Simulation summary

When K3AuO (space group Pm-3m) is calculated with rev-vdW-DF2, the volume of the unit cell (Z = 1) is 142.7 Å³ and the volume per atom is 28.53 Å³.
We ran r2SCAN+D3(BJ) on 3R-indium monoselenide and found that its conventional cell volume (hexagonal axes, 12 atoms) is 354.8 Å³.
We ran PBE on In2PAs (space group P3m1) and found that its unit cell volume is 224.3 Å³ and its number of atoms in the cell is 8.
We ran PBE on O3-NaTiO2 and found that its unit cell volume (hexagonal axes) is 129.5 Å³, its number of formula units Z is 3 and its volume per atom is 10.80 Å³.
We ran r2SCAN on Ba3Sn2Ge2 (space group Immm) and found that its unit cell volume (14 atoms) is 484.0 Å³.
We ran r2SCAN+rVV10 on BPN3H9 (space group P2_1/c) and found that its cell volume V is 491.1 Å³ and its number of atoms in the cell is 56.
We ran PBEsol+U on SrEuMg4Sb4 (space group P2/m) and found that its cell volume is 294.0 Å³ and its number of formula units Z is 1.
When Hg2SnPbAs4 (space group I-42m) is calculated with HSE12s, the unit cell volume is 465.4 Å³ and the number of atoms in the cell is 16.
When CsRbBr2 (space group P-6m2) is calculated with PBEsol, the unit cell volume is 171.7 Å³ and the number of formula units Z is 1.
We ran SCAN+rVV10 on LiICl2 (space group P6_3/mmc) and found that its cell volume V is 208.8 Å³, its number of atoms in the cell is 8 and its volume per atom is 26.10 Å³.
We ran r2SCAN on scandium(III) telluride (space group R-3m) and found that its unit cell volume (hexagonal axes, 15 atoms) is 466.6 Å³.
We ran LDA on Y3PbS4 (space group Pm-3m) and found that its volume of the unit cell is 168.8 Å³, its number of atoms in the cell is 8 and its volume per atom is 21.10 Å³.
When BaMgSb (space group I4/mmm) is calculated with SCAN, the unit cell volume is 392.1 Å³ and the number of atoms in the cell is 12.
When silver hexafluoroantimonate (space group Fm-3m) is calculated with LDA, the unit-cell volume is 591.7 Å³, the number of formula units Z is 4 and the volume per atom is 18.49 Å³.
We ran HSE06 on NiIn2 (space group I4/mcm) and found that its cell volume is 222.9 Å³, its number of formula units Z is 4 and its volume per atom is 18.57 Å³.
We ran r2SCAN on Nb3HfO8 (space group Immm) and found that its cell volume is 577.6 Å³, its number of formula units Z is 4 and its volume per atom is 12.03 Å³.
We ran MACE-MPA-0 (machine-learned potential) on MgSnO2 (space group I4mm) and found that its volume of the conventional unit cell is 139.6 Å³ and its number of atoms in the cell is 8.
When WCu3 (space group Fm-3m) is calculated with PBEsol, the unit-cell volume (Z = 4) is 199.4 Å³ and the volume per atom is 12.47 Å³.
When C4H10O (space group P1) is calculated with rVV10 (remark: doubtful), the volume of the unit cell (30 atoms) is 222.6 Å³ and the volume per atom is 7.421 Å³.
When SrSb4O6Br2 (space group I4/mmm) is calculated with rVV10, the unit cell volume is 483.5 Å³ and the number of formula units Z is 2.
We ran r2SCAN+rVV10 on CuSc2PTe2 (space group R3m) and found that its unit cell volume (hexagonal axes) is 414.0 Å³ and its number of atoms in the cell is 18.
We ran PBEsol on RuNi7Si8 (space group Cm) and found that its unit cell volume (Z = 2) is 386.2 Å³.
When GdIr (space group Pm-3m) is calculated with r2SCAN, the volume of the unit cell (Z = 1) is 41.10 Å³.
When RhPtO4 (space group Cmmm) is calculated with SevenNet-0 (machine-learned potential), the unit-cell volume is 133.5 Å³, the number of atoms in the cell is 12 and the volume per atom is 11.13 Å³.